{"compound": "SrPt2S3", "space_group": "P41212, #92", "method": "r2SCAN", "average Bader charge of Sr [e]": 1.60, "average Bader charge of Pt [e]": 0.17, "average Bader charge of S [e]": -0.64}
{"compound": "LiYbGaF6", "space_group": "P-31c, #163", "method": "r2SCAN", "average Bader charge of Li [e]": 0.92, "average Bader charge of Yb [e]": 1.77, "average Bader charge of Ga [e]": 2.17, "average Bader charge of F [e]": -0.81}
{"compound": "Tb2CoGe2", "space_group": "C2/m, #12", "method": "r2SCAN", "average Bader charge of Tb [e]": 1.47, "average Bader charge of Co [e]": -0.62, "average Bader charge of Ge [e]": -1.16}
{"compound": "AuSn5Te4", "space_group": "I4/mmm", "method": "r2SCAN+rVV10", "average Bader charge of Au [e]": -0.76, "average Bader charge of Sn [e]": 0.67, "average Bader charge of Te [e]": -0.64}
{"compound": "Ge2Te3", "space_group": "R-3m, #166", "method": "r2SCAN+rVV10", "average Bader charge of Ge [e]": 0.41, "average Bader charge of Te [e]": -0.27}
{"compound": "Rb2NbOF5", "space_group": "I4mm, #107", "method": "r2SCAN", "average Bader charge of Rb [e]": 0.92, "average Bader charge of Nb [e]": 2.97, "average Bader charge of O [e]": -1.08, "average Bader charge of F [e]": -0.75}
{"compound": "SrAgCl4", "space_group": "Pmmn, #59", "method": "r2SCAN+rVV10", "average Bader charge of Ag [e]": 0.84, "average Bader charge of Sr [e]": 1.65, "average Bader charge of Cl [e]": -0.62}
{"compound": "La2Mg4RhAu", "space_group": "Amm2, #38", "method": "r2SCAN", "average Bader charge of La [e]": 1.17, "average Bader charge of Mg [e]": 0.99, "average Bader charge of Rh [e]": -3.35, "average Bader charge of Au [e]": -2.94}
{"compound": "CsAcCdTe3", "space_group": "Cmcm, #63", "method": "r2SCAN+rVV10", "average Bader charge of Cs [e]": 0.79, "average Bader charge of Cd [e]": 0.48, "average Bader charge of Ac [e]": 1.91, "average Bader charge of Te [e]": -1.06}
{"compound": "Be2MnF6", "space_group": "C2/c, #15", "method": "r2SCAN+U", "average Bader charge of Be [e]": 1.79, "average Bader charge of Mn [e]": 1.67, "average Bader charge of F [e]": -0.88}
{"compound": "MnNi4Pd", "space_group": "F-43m", "method": "r2SCAN", "average Bader charge of Mn [e]": 0.89, "average Bader charge of Ni [e]": -0.13, "average Bader charge of Pd [e]": -0.37}
{"compound": "Pd12CuAl3", "space_group": "P4/mmm, #123", "method": "r2SCAN", "average Bader charge of Pd [e]": -0.47, "average Bader charge of Cu [e]": 0.31, "average Bader charge of Al [e]": 1.78}
{"compound": "MnAl2Se3S", "space_group": "P1", "method": "r2SCAN", "average Bader charge of Mn [e]": 1.17, "average Bader charge of Al [e]": 2.26, "average Bader charge of Se [e]": -1.40, "average Bader charge of S [e]": -1.50}
{"compound": "RbCuMgSe2", "space_group": "Cmme, #67", "method": "r2SCAN+rVV10", "average Bader charge of Rb [e]": 0.82, "average Bader charge of Cu [e]": 0.22, "average Bader charge of Mg [e]": 1.64, "average Bader charge of Se [e]": -1.34}
{"compound": "KLiMn(CO3)(PO4)", "space_group": "P21", "method": "r2SCAN+U", "average Bader charge of K [e]": 0.89, "average Bader charge of Li [e]": 0.91, "average Bader charge of Mn [e]": 1.92, "average Bader charge of C [e]": 2.36, "average Bader charge of P [e]": 3.88, "average Bader charge of O [e]": -1.42}
{"compound": "Ca3Ti2O7", "space_group": "I4/mmm", "method": "r2SCAN", "average Bader charge of Ca [e]": 1.61, "average Bader charge of Ti [e]": 2.34, "average Bader charge of O [e]": -1.36}
{"compound": "Ca2Au3In6", "space_group": "P-62m, #189", "method": "r2SCAN", "average Bader charge of Ca [e]": 1.48, "average Bader charge of Au [e]": -1.27, "average Bader charge of In [e]": 0.14}
{"compound": "Ag3(PF6)Br2", "space_group": "C2/m, #12", "method": "r2SCAN", "average Bader charge of Ag [e]": 0.61, "average Bader charge of P [e]": 3.99, "average Bader charge of Br [e]": -0.42, "average Bader charge of F [e]": -0.83}
{"compound": "CePtGe2", "space_group": "Immm", "method": "r2SCAN", "average Bader charge of Ce [e]": 1.55, "average Bader charge of Pt [e]": -1.23, "average Bader charge of Ge [e]": -0.16}
{"compound": "K4U5O15(TeO3)2", "space_group": "P-1", "method": "r2SCAN", "average Bader charge of K [e]": 0.88, "average Bader charge of U [e]": 3.04, "average Bader charge of Te [e]": 2.37, "average Bader charge of O [e]": -1.12}
{"compound": "Sr2GaGeAs", "space_group": "P21/m, #11", "method": "r2SCAN+rVV10", "average Bader charge of Sr [e]": 1.41, "average Bader charge of Ga [e]": 0.01, "average Bader charge of Ge [e]": -1.25, "average Bader charge of As [e]": -1.57}
{"compound": "CsNiNp2S4", "space_group": "Cmcm", "method": "r2SCAN", "average Bader charge of Cs [e]": 0.78, "average Bader charge of Ni [e]": 0.42, "average Bader charge of Np [e]": 1.84, "average Bader charge of S [e]": -1.22}
{"compound": "C21H19N3O4", "space_group": "P1, #1", "method": "r2SCAN+rVV10", "average Bader charge of C [e]": 0.31, "average Bader charge of H [e]": 0.11, "average Bader charge of O [e]": -1.21, "average Bader charge of N [e]": -1.31}
{"compound": "BaBiP", "space_group": "Cmcm, #63", "method": "r2SCAN+rVV10", "average Bader charge of Ba [e]": 1.30, "average Bader charge of Bi [e]": -0.44, "average Bader charge of P [e]": -0.86}
{"compound": "La2Mg4NiPd", "space_group": "Amm2, #38", "method": "r2SCAN", "average Bader charge of La [e]": 1.09, "average Bader charge of Mg [e]": 0.93, "average Bader charge of Ni [e]": -2.93, "average Bader charge of Pd [e]": -2.99}
{"compound": "Ce(IO3)2F2", "space_group": "Pna21", "method": "r2SCAN", "average Bader charge of Ce [e]": 2.62, "average Bader charge of I [e]": 2.73, "average Bader charge of O [e]": -1.12, "average Bader charge of F [e]": -0.70}
{"compound": "ZrMo2O8", "space_group": "C2/c, #15", "method": "r2SCAN", "average Bader charge of Zr [e]": 2.75, "average Bader charge of Mo [e]": 2.79, "average Bader charge of O [e]": -1.04}
{"compound": "YMg3Cu2", "space_group": "P63/mmc, #194", "method": "r2SCAN", "average Bader charge of Y [e]": 1.50, "average Bader charge of Mg [e]": 1.30, "average Bader charge of Cu [e]": -2.70}
{"compound": "Y2TiRh4Ge3", "space_group": "P-4m2, #115", "method": "r2SCAN", "average Bader charge of Y [e]": 1.77, "average Bader charge of Ti [e]": 1.34, "average Bader charge of Rh [e]": -1.08, "average Bader charge of Ge [e]": -0.18}
{"compound": "GaHfSbO6", "space_group": "P42nm, #102", "method": "r2SCAN", "average Bader charge of Ga [e]": 2.06, "average Bader charge of Hf [e]": 2.77, "average Bader charge of Sb [e]": 3.10, "average Bader charge of O [e]": -1.32}
{"compound": "TaW2Mo", "space_group": "F-43m, #216", "method": "r2SCAN", "average Bader charge of Ta [e]": 0.74, "average Bader charge of W [e]": -0.32, "average Bader charge of Mo [e]": -0.10}
{"compound": "Ca2PdPtGe4", "space_group": "Amm2, #38", "method": "r2SCAN", "average Bader charge of Ca [e]": 1.39, "average Bader charge of Pd [e]": -0.80, "average Bader charge of Pt [e]": -1.21, "average Bader charge of Ge [e]": -0.19}